BiMg2VO6 (Cmcm, orthorhombic) was studied in r2SCAN, where its oxygen 2p occupation number per atom equals 5.1 and its mean energy of the filled oxygen 2p states measured from the valence band edge equals -2.11 eV.
Within r2SCAN, K4AuO4 (I4/m, tetragonal) is found to have a potassium 3p occupation number per atom of 5.9, a mean energy of the filled potassium 3p states measured from the valence band edge of -12.79 eV, a gold 5d occupation number per atom of 8.5, a mean energy of the filled gold 5d states measured from the valence band edge of -4.89 eV, an oxygen 2p occupation number per atom of 5.1 and a mean energy of the filled oxygen 2p states measured from the valence band edge of -1.59 eV.
Within r2SCAN, Ta4Nb2Ge3C3 (C2/c, monoclinic) is found to have a tantalum 5d occupation number per atom of 3.9, a barycentre of the filled part of the Ta 5d band referenced to the Fermi energy of -3.72 eV, a niobium 4d occupation number per atom of 4.2, a barycentre of the filled part of the Nb 4d band referenced to the Fermi energy of -3.47 eV, a germanium 4s occupation number per atom of 1.4 and a barycentre of the filled part of the Ge 4s band referenced to the Fermi energy of -9.21 eV.
Within r2SCAN+rVV10, C14H16Cl2GaNP2S2 (P-1) is found to have a gallium 4p occupation number per atom of 1.1, a mean energy of the filled gallium 4p states measured from the valence band edge of -2.98 eV, a carbon 2p occupation number per atom of 3.0, a mean energy of the filled carbon 2p states measured from the valence band edge of -3.98 eV, a phosphorus 3p occupation number per atom of 1.8 and a mean energy of the filled phosphorus 3p states measured from the valence band edge of -4.86 eV.
Within r2SCAN, SrAg3Ga3 (P2_1/m, monoclinic) is found to have a silver 4d occupation number per atom of 9.8, a barycentre of the filled part of the Ag 4d band referenced to the Fermi energy of -5.10 eV, a gallium 4s occupation number per atom of 1.3, a barycentre of the filled part of the Ga 4s band referenced to the Fermi energy of -6.25 eV, a gallium 4p occupation number per atom of 2.5 and a barycentre of the filled part of the Ga 4p band referenced to the Fermi energy of -2.89 eV.
Within r2SCAN, Sc8AlC4 (I4/m) is found to have a scandium 3d occupation number per atom of 1.7, a barycentre of the filled part of the Sc 3d band referenced to the Fermi energy of -2.03 eV, an aluminum 3p occupation number per atom of 2.7, a barycentre of the filled part of the Al 3p band referenced to the Fermi energy of -1.60 eV, a carbon 2p occupation number per atom of 3.5 and a barycentre of the filled part of the C 2p band referenced to the Fermi energy of -2.48 eV.
La2ScPt4Al3 (P-4m2, tetragonal) was studied in r2SCAN, where its platinum 5d occupation number per atom equals 9.0, its barycentre of the filled part of the Pt 5d band referenced to the Fermi energy equals -3.79 eV, its aluminum 3p occupation number per atom equals 2.2 and its barycentre of the filled part of the Al 3p band referenced to the Fermi energy equals -3.03 eV.
Within r2SCAN, Sr2NiZnGa2 (Ibam) is found to have a gallium 4p occupation number per atom of 3.1 and a barycentre of the filled part of the Ga 4p band referenced to the Fermi energy of -1.92 eV.
Within r2SCAN+rVV10, Y4GaTeSe2 (P2/m) is found to have a tellurium 5s occupation number per atom of 1.6, a barycentre of the filled part of the Te 5s band referenced to the Fermi energy of -12.71 eV, a tellurium 5p occupation number per atom of 4.5, a barycentre of the filled part of the Te 5p band referenced to the Fermi energy of -4.31 eV, a selenium 4p occupation number per atom of 4.6 and a barycentre of the filled part of the Se 4p band referenced to the Fermi energy of -4.75 eV.
SmTiGe (P4/nmm, tetragonal) was studied in r2SCAN, where its germanium 4p occupation number per atom equals 3.2 and its barycentre of the filled part of the Ge 4p band referenced to the Fermi energy equals -2.18 eV.
Nd3Si2S8Br (C2/c) was studied in r2SCAN, where its neodymium 5d occupation number per atom equals 1.7, its silicon 3p occupation number per atom equals 2.2, its sulfur 3p occupation number per atom equals 4.7, its mean energy of the filled sulfur 3p states measured from the valence band edge equals -2.07 eV, its bromine 4p occupation number per atom equals 5.5 and its mean energy of the filled bromine 4p states measured from the valence band edge equals -1.52 eV.
Within r2SCAN, Hf2CP (R-3m, rhombohedral) is found to have a hafnium 5d occupation number per atom of 2.9, a carbon 2p occupation number per atom of 3.4, a barycentre of the filled part of the C 2p band referenced to the Fermi energy of -3.66 eV, a phosphorus 3p occupation number per atom of 3.8 and a barycentre of the filled part of the P 3p band referenced to the Fermi energy of -3.87 eV.
Within r2SCAN, K2TlGaO4 (I-4, tetragonal) is found to have a potassium 3p occupation number per atom of 5.9, a mean energy of the filled potassium 3p states measured from the valence band edge of -11.91 eV, a thallium 6s occupation number per atom of 0.8, a mean energy of the filled thallium 6s states measured from the valence band edge of -5.03 eV, a thallium 6p occupation number per atom of 0.8 and a mean energy of the filled thallium 6p states measured from the valence band edge of -2.12 eV.
AuGaTe2 (P1, triclinic) was studied in r2SCAN+rVV10, where its gold 5d occupation number per atom equals 9.6, its mean energy of the filled gold 5d states measured from the valence band edge equals -4.39 eV, its gallium 4s occupation number per atom equals 1.2, its mean energy of the filled gallium 4s states measured from the valence band edge equals -7.11 eV, its gallium 4p occupation number per atom equals 1.9 and its tellurium 5s occupation number per atom equals 1.8.
Sr4Cu2WMoO12 (P4/m, tetragonal) was studied in r2SCAN+U, where its oxygen 2p occupation number per atom equals 5.1 and its mean energy of the filled oxygen 2p states measured from the valence band edge equals -2.59 eV.
AgCrTiSe4 (Ima2, orthorhombic) was studied in r2SCAN, where its selenium 4p occupation number per atom equals 4.7 and its mean energy of the filled selenium 4p states measured from the valence band edge equals -3.20 eV.